Calculated properties

Calculations on orthorhombic GdThB8 (space group No. 65) with r2SCAN yield a PDOS(E_F) of gadolinium 5d orbitals per eV per atom of Gd of 0.25, a PDOS(E_F) of gadolinium 4f orbitals per eV per atom of Gd of 0.065, a PDOS(E_F) of thorium 6d orbitals per eV per atom of Th of 0.23, a PDOS(E_F) of thorium 5f orbitals per eV per atom of Th of 0.30 and a PDOS(E_F) of boron 2p orbitals per eV per atom of B of 0.085.
Calculations on monoclinic Sr2AgSn2 (space group No. 12) with r2SCAN yield a PDOS(E_F) of strontium 4d orbitals per eV per atom of Sr of 0.30, a PDOS(E_F) of silver 4d orbitals per eV per atom of Ag of 0.063, a PDOS(E_F) of tin 5s orbitals per eV per atom of Sn of 0.015 and a PDOS(E_F) of tin 5p orbitals per eV per atom of Sn of 0.52.
Calculations on MgRhAs (space group P4/nmm) with r2SCAN yield a PDOS(E_F) of rhodium 4d orbitals per eV per atom of Rh of 0.80, a PDOS(E_F) of arsenic 4s orbitals per eV per atom of As of 0.028 and a PDOS(E_F) of arsenic 4p orbitals per eV per atom of As of 0.46.
Calculations on tetragonal Nb6CrRh (space group No. 139) with r2SCAN yield a PDOS(E_F) of niobium 4d orbitals per eV per atom of Nb of 0.55, a PDOS(E_F) of chromium 3d orbitals per eV per atom of Cr of 0.95 and a PDOS(E_F) of rhodium 4d orbitals per eV per atom of Rh of 0.51.
With r2SCAN, we obtain for tetragonal Zr4PdAg (space group No. 123) a PDOS(E_F) of zirconium 4d orbitals per eV per atom of Zr of 0.47, a PDOS(E_F) of palladium 4d orbitals per eV per atom of Pd of 0.24 and a PDOS(E_F) of silver 4d orbitals per eV per atom of Ag of 0.030.
Calculations on tetragonal Ba2IrAuN (space group No. 123) with r2SCAN+rVV10 yield a PDOS(E_F) of barium 5d orbitals per eV per atom of Ba of 0.46, a PDOS(E_F) of iridium 5d orbitals per eV per atom of Ir of 0.34, a PDOS(E_F) of gold 5d orbitals per eV per atom of Au of 0.031 and a PDOS(E_F) of nitrogen 2p orbitals per eV per atom of N of 0.16.
With r2SCAN, we obtain for Ba2CoZn4 (space group I4/mmm) a PDOS(E_F) of barium 5d orbitals per eV per atom of Ba of 0.72, a PDOS(E_F) of cobalt 3d orbitals per eV per atom of Co of 0.23 and a PDOS(E_F) of zinc 3d orbitals per eV per atom of Zn of 0.004.
Calculations on Ca2MgCu4Ge3 (space group P-4m2) with r2SCAN yield a PDOS(E_F) of calcium 3d orbitals per eV per atom of Ca of 0.44, a PDOS(E_F) of copper 3d orbitals per eV per atom of Cu of 0.12, a PDOS(E_F) of germanium 4s orbitals per eV per atom of Ge of 0.029 and a PDOS(E_F) of germanium 4p orbitals per eV per atom of Ge of 0.52.
With r2SCAN, we obtain for CaRh4In3 (space group P4/mmm) a PDOS(E_F) of calcium 3d orbitals per eV per atom of Ca of 0.10, a PDOS(E_F) of rhodium 4d orbitals per eV per atom of Rh of 0.19, a PDOS(E_F) of indium 5s orbitals per eV per atom of In of 0.015 and a PDOS(E_F) of indium 5p orbitals per eV per atom of In of 0.11.
Calculations on orthorhombic Ba3P3I2 (space group No. 62) with r2SCAN+rVV10 yield a PDOS(E_F) of barium 5d orbitals per eV per atom of Ba of 0.11, a PDOS(E_F) of phosphorus 3p orbitals per eV per atom of P of 0.32 and a PDOS(E_F) of iodine 5p orbitals per eV per atom of I of 0.015.
Calculations on T1-Mo5Si3 with r2SCAN yield a PDOS(E_F) of molybdenum 4d orbitals per eV per atom of Mo of 0.71 and a PDOS(E_F) of silicon 3p orbitals per eV per atom of Si of 0.061.
Calculations on monoclinic LaAuGa (space group No. 12) with r2SCAN yield a PDOS(E_F) of lanthanum 5d orbitals per eV per atom of La of 0.73, a PDOS(E_F) of lanthanum 4f orbitals per eV per atom of La of 0.10, a PDOS(E_F) of gold 5d orbitals per eV per atom of Au of 0.072, a PDOS(E_F) of gallium 4s orbitals per eV per atom of Ga of 0.025 and a PDOS(E_F) of gallium 4p orbitals per eV per atom of Ga of 0.52.
Calculations on MgTaB4 (space group P6/mmm) with r2SCAN yield a PDOS(E_F) of tantalum 5d orbitals per eV per atom of Ta of 0.72 and a PDOS(E_F) of boron 2p orbitals per eV per atom of B of 0.16.
With r2SCAN, we obtain for rhombohedral Co2AuSi4 (space group No. 166) a PDOS(E_F) of cobalt 3d orbitals per eV per atom of Co of 0.52, a PDOS(E_F) of gold 5d orbitals per eV per atom of Au of 0.095 and a PDOS(E_F) of silicon 3p orbitals per eV per atom of Si of 0.27.
Calculations on hexagonal Y3Mg3Ir2Ga (space group No. 189) with r2SCAN yield a PDOS(E_F) of yttrium 4d orbitals per eV per atom of Y of 0.64, a PDOS(E_F) of iridium 5d orbitals per eV per atom of Ir of 0.25, a PDOS(E_F) of gallium 4s orbitals per eV per atom of Ga of 0.014 and a PDOS(E_F) of gallium 4p orbitals per eV per atom of Ga of 0.83.
Calculations on tetragonal CuGaO2 (space group No. 122) with r2SCAN yield a PDOS(E_F) of copper 3d orbitals per eV per atom of Cu of 0.57, a PDOS(E_F) of gallium 4s orbitals per eV per atom of Ga of 0.005, a PDOS(E_F) of gallium 4p orbitals per eV per atom of Ga of 0.008 and a PDOS(E_F) of oxygen 2p orbitals per eV per atom of O of 0.055.
Calculations on orthorhombic HfCo2SiC (space group No. 63) with r2SCAN yield a PDOS(E_F) of hafnium 5d orbitals per eV per atom of Hf of 0.53, a PDOS(E_F) of cobalt 3d orbitals per eV per atom of Co of 0.41, a PDOS(E_F) of silicon 3p orbitals per eV per atom of Si of 0.091 and a PDOS(E_F) of carbon 2p orbitals per eV per atom of C of 0.092.
Calculations on monoclinic Zr8Co2Zn (space group No. 12) with r2SCAN yield a PDOS(E_F) of zirconium 4d orbitals per eV per atom of Zr of 0.50, a PDOS(E_F) of cobalt 3d orbitals per eV per atom of Co of 0.38 and a PDOS(E_F) of zinc 3d orbitals per eV per atom of Zn of 0.013.
Calculations on monoclinic Ba6BiSe2Br3 (space group No. 12) with r2SCAN+rVV10 yield a PDOS(E_F) of barium 5d orbitals per eV per atom of Ba of 0.63, a PDOS(E_F) of bismuth 6s orbitals per eV per atom of Bi of 0.006, a PDOS(E_F) of bismuth 6p orbitals per eV per atom of Bi of 0.061, a PDOS(E_F) of selenium 4p orbitals per eV per atom of Se of 0.028 and a PDOS(E_F) of bromine 4p orbitals per eV per atom of Br of 0.029.
With r2SCAN+rVV10, we obtain for orthorhombic AuScTe2 (space group No. 38) a PDOS(E_F) of gold 5d orbitals per eV per atom of Au of 0.097, a PDOS(E_F) of scandium 3d orbitals per eV per atom of Sc of 0.20, a PDOS(E_F) of tellurium 5s orbitals per eV per atom of Te of 0.008 and a PDOS(E_F) of tellurium 5p orbitals per eV per atom of Te of 0.15.
Calculations on Ba2CaAu2 (space group P4/mbm) with r2SCAN yield a PDOS(E_F) of barium 5d orbitals per eV per atom of Ba of 0.86, a PDOS(E_F) of calcium 3d orbitals per eV per atom of Ca of 0.56 and a PDOS(E_F) of gold 5d orbitals per eV per atom of Au of 0.037.
With r2SCAN, we obtain for tetragonal Fe5SiB2 (space group No. 140) a PDOS(E_F) of iron 3d orbitals per eV per atom of Fe of 0.67, a PDOS(E_F) of silicon 3p orbitals per eV per atom of Si of 0.15 and a PDOS(E_F) of boron 2p orbitals per eV per atom of B of 0.19.
Calculations on BaPd4Si12 (space group Im-3) with r2SCAN yield a PDOS(E_F) of barium 5d orbitals per eV per atom of Ba of 0.30, a PDOS(E_F) of palladium 4d orbitals per eV per atom of Pd of 0.11 and a PDOS(E_F) of silicon 3p orbitals per eV per atom of Si of 0.56.
Calculations on orthorhombic CaMg4Rh (space group No. 51) with r2SCAN yield a PDOS(E_F) of calcium 3d orbitals per eV per atom of Ca of 0.63 and a PDOS(E_F) of rhodium 4d orbitals per eV per atom of Rh of 0.45.
With r2SCAN, we obtain for monoclinic Pt5Zn (space group No. 12) a PDOS(E_F) of platinum 5d orbitals per eV per atom of Pt of 1.05 and a PDOS(E_F) of zinc 3d orbitals per eV per atom of Zn of 0.009.
With r2SCAN, we obtain for tetragonal Cu3CoCr8Se16 (space group No. 115) a PDOS(E_F) of copper 3d orbitals per eV per atom of Cu of 0.36, a PDOS(E_F) of cobalt 3d orbitals per eV per atom of Co of 0.80, a PDOS(E_F) of chromium 3d orbitals per eV per atom of Cr of 0.20 and a PDOS(E_F) of selenium 4p orbitals per eV per atom of Se of 0.38.
Calculations on orthorhombic Co2Si (space group No. 57) with r2SCAN yield a PDOS(E_F) of cobalt 3d orbitals per eV per atom of Co of 0.52 and a PDOS(E_F) of silicon 3p orbitals per eV per atom of Si of 0.13.
Calculations on monoclinic Ba3Zn2Bi4 (space group No. 12) with r2SCAN+rVV10 yield a PDOS(E_F) of barium 5d orbitals per eV per atom of Ba of 0.30, a PDOS(E_F) of zinc 3d orbitals per eV per atom of Zn of 0.008, a PDOS(E_F) of bismuth 6s orbitals per eV per atom of Bi of 0.034 and a PDOS(E_F) of bismuth 6p orbitals per eV per atom of Bi of 0.60.
With r2SCAN, we obtain for tetragonal Zr2V2Ru (space group No. 139) a PDOS(E_F) of zirconium 4d orbitals per eV per atom of Zr of 0.52, a PDOS(E_F) of vanadium 3d orbitals per eV per atom of V of 0.71 and a PDOS(E_F) of ruthenium 4d orbitals per eV per atom of Ru of 0.37.
With r2SCAN, we obtain for monoclinic SrMgGa (space group No. 12) a PDOS(E_F) of strontium 4d orbitals per eV per atom of Sr of 0.65, a PDOS(E_F) of gallium 4s orbitals per eV per atom of Ga of 0.031 and a PDOS(E_F) of gallium 4p orbitals per eV per atom of Ga of 0.78.
With r2SCAN, we obtain for CsCl-type LiHg (space group Pm-3m) a PDOS(E_F) of mercury 5d orbitals per eV per atom of Hg of 0.008.
Calculations on tetragonal La2MgRh2 (space group No. 127) with r2SCAN yield a PDOS(E_F) of lanthanum 5d orbitals per eV per atom of La of 0.28, a PDOS(E_F) of lanthanum 4f orbitals per eV per atom of La of 0.032 and a PDOS(E_F) of rhodium 4d orbitals per eV per atom of Rh of 0.17.